## VP2S6 (P1)
HSE06 results
calculated layer band gap: 1.47 eV

## AlCrCl6 (C2)
r2SCAN+U+rVV10 results
calculated layer band gap: 2.98 eV
calculated layer least direct gap within one spin: 2.99 eV

## TiGeSe4 (Cmc21)
HSE06 results
calculated layer band gap: 1.40 eV

## AlS (C2/m)
HSE06 results
calculated layer band gap: 2.48 eV